DFT results

At the r²SCAN+rVV10 level, yttrium oxyselenide (P6₃/mmc) shows a conventional cell volume of 171.9 Å³ and a number of formula units Z of 2. At the DFT-r2SCAN level, BaV3NS4 (P21/c) shows a conventional cell volume (Z = 8) of 1449 Å³.